DFT results

We ran r²SCAN on ordered Ni3Ga0.75Al0.25 (P4/mmm, #123) and found that its ρ × λ (worst axis) is 15.0 ×10⁻¹⁶ Ω m² and its current spin polarisation P is 5 %. When YMg2Ga2 (I4/mmm, #139) is calculated with r²SCAN, the ρ × λ (worst axis) is 22.1 ×10⁻¹⁶ Ω m². We ran r2SCAN+rVV10 on Zr2Te (C2/m, #12) and found that its ρ × λ (worst axis) is 60.8 ×10⁻¹⁶ Ω m². When Cu2GeSe4 (I-42m, #121) is calculated with r²SCAN, the ρ × λ (worst axis) is 17.5 ×10⁻¹⁶ Ω m². When RuIr3Ga4 (I4/mmm, #139) is calculated with r²SCAN, the ρ × λ (worst axis) is 16.7 ×10⁻¹⁶ Ω m². We ran r²SCAN on Mg3Ag5Sn (P63/mcm, #193) and found that its ρ × λ (worst axis) is 18.7 ×10⁻¹⁶ Ω m². When HoZn3 (Pnma, #62) is calculated with r²SCAN, the ρ × λ (worst axis) is 24.9 ×10⁻¹⁶ Ω m². We ran r²SCAN on Ta4NiRh (I422, #97) and found that its ρ × λ (worst axis) is 16.8 ×10⁻¹⁶ Ω m². We ran r²SCAN on MgMn2Pt9 (P4/mmm) and found that its ρ × λ (worst axis) is 15.1 ×10⁻¹⁶ Ω m². We ran r²SCAN on Ni4RhCu3 (P2/c, #13) and found that its ρ × λ (worst axis) is 12.9 ×10⁻¹⁶ Ω m² and its current spin polarisation P is 70 %. When Sc2TaPt9 (P4/mmm, #123) is calculated with r²SCAN, the ρ × λ (worst axis) is 29.9 ×10⁻¹⁶ Ω m². We ran r²SCAN on Mn2Al5 (C2/m, #12) and found that its ρ × λ (worst axis) is 26.4 ×10⁻¹⁶ Ω m².